Simulation summary

crystal  symmetry  system  theory  remark  result
In2Te5(I)  -  -  r²SCAN+rVV10  -  theoretical smallest direct gap 1.262 eV
orthorhombic (H3O)SO3Cl  Pnma  -  HSE  -  theoretical least direct gap 6.40 eV; theoretical band gap with spin-orbit coupling 6.39 eV
L21 ScCu2Al  -  -  MACE-MPA-0 (machine-learned potential)  -  formation energy -0.42 eV per atom
Ca2CdO3  Immm  -  GGA-PBEsol  -  lowest optical phonon at the zone centre (negative if imaginary) 117.0 cm⁻¹; mean electronic relative permittivity 4.528; long-wavelength refractive index (mean over directions) 2.128
rhombohedral RbScF3 (rubidium scandium fluoride)  R-3m  -  r²SCAN  the magnetic order is undecided  net magnetic moment 0.00 μB per atom
Tb2Ti2O5S2  I4/mmm  -  r²SCAN  -  mean longitudinal polar phonon 69 meV
tetragonal intermetallic LaRhAgGa2  P4/nmm  -  r²SCAN+D3(BJ)-ATM+SOC  doubtful: it includes the strain energy of another functional's geometry  formation energy -0.64 eV per atom
RbBaGaTe3  Cmcm  -  r²SCAN+rVV10  -  volume 39.9 Å³ per atom
(112)-oriented tetragonal K2Na(NH2)3 surface  P42/m  terminated by 2 H (out of NH4), with a half-occupied layer of K, NH2 (out of NH4) and N beneath, from the bulk band edges  r²SCAN  -  surface ionization energy 3.76 eV
monoclinic FeRh2Se4 (iron rhodium selenide)  C2/m  at a temperature of 300 K  r²SCAN  -  frequency below which heat is carried in 100 nm grains (50%) 68 cm-1; frequency below which heat is carried in 100 nm grains (90%) 138 cm-1
monoclinic Rb2WCl6 (rubidium tungsten chloride)  C2/m  -  r²SCAN+U+rVV10  -  rms displacement along one axis at 0 K (Rb) 0.059 Å; rms displacement along one axis at 0 K (W) 0.038 Å; rms displacement along one axis at 0 K (Cl) 0.065 Å
trigonal intermetallic Mg6IrAg2  P-3m1  -  r²SCAN  -  plasma frequency 6.03 eV; rms Fermi velocity 8.52 ×10⁵ m/s; resistivity times mean free path 11.9 ×10⁻¹⁶ Ω m²; lowest plasma frequency 5.74 eV; highest plasma frequency 6.16 eV; resistivity times mean free path along best axis 11.5 ×10⁻¹⁶ Ω m²